When tetragonal MoTiAg₂O₆ (space group P4/mmm) is calculated with DFT-PBE, the cell volume (10 atoms) is 119.8 Å³.
We ran DFT-PBEsol on PbCdSe2 (space group P63mc) and found that its cell volume is 235.3 Å³ and its number of formula units Z is 2.
We ran DFT-r2SCAN on tetragonal BePt₅Ni (space group P4/mmm) and found that its cell volume (Z = 1) is 98.35 Å³.
We ran PET-MAD-S 1.6 (machine-learned potential) on tetragonal silicon dioxide (space group I4̄2d) and found that its cell volume (12 atoms) is 179.2 Å³ and its volume per atom is 14.93 Å³.